Formula & Symmetry & Method & Permittivity at 633 nm (ε1) & Permittivity at 633 nm (ε2) \\
\hline
Ca2Ni3PdSb4 & P-4m2 & r²SCAN & -3.7 & 9.0 \\
trigonal Cs3CaIn2Br9 & #164 & r2SCAN+rVV10 & 2.4 & 0.95 \\
tetragonal SrLa2Sn2 & #127 & r²SCAN & 3.6 & 18 \\
monoclinic LaPt2Sb2 & #11 & r²SCAN & 3.3 & 18 \\
rhombohedral Y8CAs3S3 & #166 & r²SCAN & 4.2 & 3.1 \\
orthorhombic AgTe2 & #58 & r2SCAN+rVV10 & 5.1 & 8.9 \\
monoclinic AgBiO(AsO4) & #15 & r²SCAN & 2.7 & 1.2 \\
hexagonal Sr2CaMg6 & #191 & r²SCAN & -9.6 & 7.7 \\
monoclinic Cr2NiRh2 & #12 & r²SCAN & -14 & 39 \\
tetragonal TiNbCu2Si4 & #99 & r²SCAN & 4.6 & 29 \\
tetragonal La2AgAu4Ga3 & #115 & r²SCAN & -8.4 & 15 \\
monoclinic ordered CaGa1.5Al0.5 & #8 & r²SCAN & 9.4 & 28 \\
cubic Y6Pd13Al4 & #229 & r²SCAN & -4.6 & 15 \\
tetragonal NbPd2 & #139 & r²SCAN & 14 & 21 \\
orthorhombic Sn2Se2S & #36 & r2SCAN+rVV10 & 9.1 & 6.7 \\
tetragonal CaAl3Si & #107 & r²SCAN & 10 & 25 \\
tetragonal Ir2PdZn9 & #123 & r²SCAN & -10 & 7.8 \\
tetragonal PrZn11 & #141 & r²SCAN & 2.6 & 46 \\
tetragonal LaNiZn2Ga & #123 & r²SCAN & 4.4 & 23 \\
tetragonal MoRh & #123 & r²SCAN & -4.5 & 44 \\
monoclinic Rh3PdB2 & #6 & r²SCAN & -4.0 & 18 \\
La2IrGa3 & Cm & r²SCAN & -0.81 & 19 \\
WSb2S & C2/m & r²SCAN & 10 & 13 \\
orthorhombic Cu2ZrGe & #63 & r²SCAN & 5.4 & 23 \\
orthorhombic La3Pt2Zn2Si4 & #71 & r²SCAN & 8.6 & 17 \\
tetragonal YPd2GeSi & #107 & r²SCAN & -5.0 & 11 \\
Fe2Ga & P63/mmc & r²SCAN & -1.3 & 16 \\
tetragonal HfNbMn2 & #123 & r²SCAN & 8.8 & 40 \\
hexagonal La3RhAl3Ge2 & #189 & r²SCAN & 11 & 24 \\
orthorhombic ThCoGe & #63 & r²SCAN & 1.9 & 13 \\
orthorhombic TaNiSi & #62 & r²SCAN & 7.7 & 21 \\
La2Ir3PtGa4 & P-4m2 & r²SCAN & 1.0 & 16 \\